Calculated properties

Cu2Mg0.25Mn0.75SiSe4 in Pmn21, random substitutional alloy / DFT (r2SCAN) / mean magnitude of ms(Mn) inside atomic spheres: 4.27 μB
PbxFe1−xS (x = 0.625) in Fm-3m, random substitutional alloy / r2SCAN+rVV10 (remark: The cell didn't keep the structure that is given, since its atoms moved up to 1.3 Å from their sites and it was strained by 6%, so its values are those of a distorted form) / mean magnitude of ms(Fe) inside atomic spheres: 3.26 μB
SrV0.25Nb0.75O3 in Pm-3m, random alloy / r2SCAN+U / mean magnitude of ms(V) inside atomic spheres: 1.80 μB